Calculations on monoclinic sodium hydrazinidoborane (NaBN₂H₆) (P2₁/c) with r²SCAN yield a mean Bader atomic volume of sodium of 9.7 Å³, a mean Bader atomic volume of boron of 2.9 Å³, a mean Bader atomic volume of nitrogen of 14.4 Å³ and a mean Bader atomic volume of hydrogen of 8.0 Å³.
With r²SCAN, we obtain for Ca2MgRh2In3 (Cm) a mean Bader atomic volume of calcium of 14.6 Å³, a mean Bader atomic volume of magnesium of 8.8 Å³, a mean Bader atomic volume of rhodium of 28.8 Å³ and a mean Bader atomic volume of indium of 27.2 Å³.
With r²SCAN, we obtain for orthorhombic V₂FeRh₅ (Pbam) a mean Bader atomic volume of vanadium of 9.3 Å³, a mean Bader atomic volume of iron of 10.7 Å³ and a mean Bader atomic volume of rhodium of 15.4 Å³.
With r²SCAN, we obtain for rhombohedral ScHf₂Zn₉ (R-3m) a mean Bader atomic volume of scandium of 12.9 Å³, a mean Bader atomic volume of hafnium of 16.7 Å³ and a mean Bader atomic volume of zinc of 15.9 Å³.
Calculations on orthorhombic Ti₄NbCo₃ (Pmmm) with r²SCAN yield a mean Bader atomic volume of titanium of 10.5 Å³, a mean Bader atomic volume of niobium of 19.7 Å³ and a mean Bader atomic volume of cobalt of 17.4 Å³.
Calculations on triclinic C₁₀H₁₈Cl₃EuN₂O₅ (P-1) with r²SCAN+rVV10 yield a mean Bader atomic volume of nitrogen of 13.5 Å³, a mean Bader atomic volume of hydrogen of 3.9 Å³, a mean Bader atomic volume of europium of 15.3 Å³, a mean Bader atomic volume of carbon of 10.4 Å³, a mean Bader atomic volume of oxygen of 17.4 Å³ and a mean Bader atomic volume of chlorine of 33.1 Å³.
With r²SCAN, we obtain for rhombohedral K₃Pt₂O₆ (R-3) a mean Bader atomic volume of potassium of 20.1 Å³, a mean Bader atomic volume of platinum of 13.4 Å³ and a mean Bader atomic volume of oxygen of 15.4 Å³.
Calculations on Ti2NbGe (P4/mmm) with r²SCAN yield a mean Bader atomic volume of titanium of 11.6 Å³, a mean Bader atomic volume of niobium of 19.5 Å³ and a mean Bader atomic volume of germanium of 21.7 Å³.
Calculations on tetragonal Ba₂PtIn₇ (P-4m2) with r²SCAN yield a mean Bader atomic volume of barium of 29.2 Å³, a mean Bader atomic volume of platinum of 30.4 Å³ and a mean Bader atomic volume of indium of 28.2 Å³.
With r²SCAN+rVV10, we obtain for tetragonal praseodymium arsenide (PrAs) (P4/mmm) a mean Bader atomic volume of praseodymium of 21.1 Å³ and a mean Bader atomic volume of arsenic of 28.3 Å³.
Calculations on La3GdZr4O14 (R-3m) with r²SCAN yield a mean Bader atomic volume of lanthanum of 18.1 Å³, a mean Bader atomic volume of gadolinium of 15.0 Å³, a mean Bader atomic volume of zirconium of 10.1 Å³ and a mean Bader atomic volume of oxygen of 14.4 Å³.
Calculations on tetragonal ScAl₂Si (I4/mmm) with r²SCAN yield a mean Bader atomic volume of scandium of 10.9 Å³, a mean Bader atomic volume of aluminum of 16.5 Å³ and a mean Bader atomic volume of silicon of 22.8 Å³.
Calculations on Y4Pd3Ge (Pmm2) with r²SCAN yield a mean Bader atomic volume of yttrium of 16.4 Å³, a mean Bader atomic volume of palladium of 28.9 Å³ and a mean Bader atomic volume of germanium of 29.0 Å³.
Calculations on tetragonal Sr₂MnMoO₆ (I4/m) with r²SCAN+U yield a mean Bader atomic volume of strontium of 15.7 Å³, a mean Bader atomic volume of manganese of 7.8 Å³, a mean Bader atomic volume of molybdenum of 9.1 Å³ and a mean Bader atomic volume of oxygen of 12.6 Å³.
Calculations on tetragonal MnNi₂InN (P4/mmm) with r²SCAN yield a mean Bader atomic volume of manganese of 10.5 Å³, a mean Bader atomic volume of nickel of 11.6 Å³, a mean Bader atomic volume of indium of 17.4 Å³ and a mean Bader atomic volume of nitrogen of 8.8 Å³.
Calculations on tetragonal Tl₂AgPSe₄ (I-4) with r²SCAN+rVV10 yield a mean Bader atomic volume of thallium of 31.5 Å³, a mean Bader atomic volume of silver of 22.7 Å³, a mean Bader atomic volume of phosphorus of 15.3 Å³ and a mean Bader atomic volume of selenium of 30.4 Å³.
With r²SCAN, we obtain for orthorhombic W₁₀Si₃B₃ (Fmm2) a mean Bader atomic volume of tungsten of 14.3 Å³, a mean Bader atomic volume of silicon of 13.0 Å³ and a mean Bader atomic volume of boron of 9.0 Å³.
Calculations on FeAlF6 (R-3) with r²SCAN+U yield a mean Bader atomic volume of iron of 7.1 Å³, a mean Bader atomic volume of aluminum of 3.0 Å³ and a mean Bader atomic volume of fluorine of 13.8 Å³.
With r²SCAN, we obtain for tetragonal MoRh₆Pt (P4/mmm) a mean Bader atomic volume of molybdenum of 12.2 Å³, a mean Bader atomic volume of rhodium of 14.1 Å³ and a mean Bader atomic volume of platinum of 16.2 Å³.
Calculations on hexagonal Pr₂Mn₃Cu₉As₇ (P-6) with r²SCAN yield a mean Bader atomic volume of praseodymium of 19.8 Å³, a mean Bader atomic volume of manganese of 12.3 Å³, a mean Bader atomic volume of copper of 12.9 Å³ and a mean Bader atomic volume of arsenic of 20.8 Å³.
Calculations on trigonal Rb₃Ag₂PdBr₉ (P-3m1) with r²SCAN+rVV10 yield a mean Bader atomic volume of rubidium of 29.1 Å³, a mean Bader atomic volume of silver of 17.1 Å³, a mean Bader atomic volume of palladium of 15.3 Å³ and a mean Bader atomic volume of bromine of 34.1 Å³.
Calculations on monoclinic CuAuSe₃S (P2₁/m) with r²SCAN yield a mean Bader atomic volume of copper of 14.3 Å³, a mean Bader atomic volume of gold of 22.2 Å³, a mean Bader atomic volume of selenium of 24.2 Å³ and a mean Bader atomic volume of sulfur of 22.4 Å³.
Calculations on Tl5SbO5 (Cmc21) with r²SCAN yield a mean Bader atomic volume of thallium of 29.2 Å³, a mean Bader atomic volume of antimony of 9.3 Å³ and a mean Bader atomic volume of oxygen of 13.7 Å³.
With r²SCAN, we obtain for URhSb (F-43m) a mean Bader atomic volume of uranium of 22.0 Å³, a mean Bader atomic volume of rhodium of 21.0 Å³ and a mean Bader atomic volume of antimony of 27.8 Å³.